According to G0W0 with the Wannier-Mott model (from r2SCAN), HgZn$_2$S$_3$ (Fdd2) (remark: with the binding by the Wannier-Mott model) has a calculated optical gap by G0W0 and the Bethe-Salpeter equation of 2.27 eV and an energy of the lowest direct exciton by G0W0 and the Bethe-Salpeter equation of 2.27 eV.